* CuZrNb₂Se₆ (P6₃/mcm): r²SCAN+rVV10 (remark: the magnetic order is undecided) maximum magnetic moment on an individual atom 0.56 μB, saturation magnetisation μ_0M_s 0.14 T, absolute value of the spin polarization at E_F 32 %, energy gain of the FM state over the most stable alternative spin configuration 3 meV per magnetic atom
* MnNbSbO₆ (P312): r²SCAN+U maximum magnetic moment on an individual atom 4.36 μB, saturation magnetisation μ_0M_s 0.00 T, energy gain of the FM state over the most stable alternative spin configuration -2 meV per magnetic atom